[DFT-r2SCAN] Y2CuIn (Fm-3m) (remark: doubtful: two programs disagree under PBEsol): macroscopic Grüneisen parameter at 300 K = 1.913